Computed values

r2SCAN+rVV10 with HSE06 band edges predicts that a film of Zr2InN(0001) on c-BN(110) (remark: this method failed a lab check: a barrier's change between two metals on one substrate) has an n-type Schottky barrier of 2.98 eV and a p-type Schottky barrier of 2.81 eV.
r2SCAN+rVV10 with HSE06 band edges gives a film of NiGe(011) on Cu2MgSiSe4(110) (remark: this method failed a lab check: a barrier's change between two metals on one substrate) an n-type Schottky barrier of 1.15 eV and a p-type Schottky barrier of 0.97 eV.